Calculated properties

Pt2MgSr2 [Immm] was studied in DFT-r2SCAN, where its unit-cell volume (10 atoms) equals 246.7 Å³.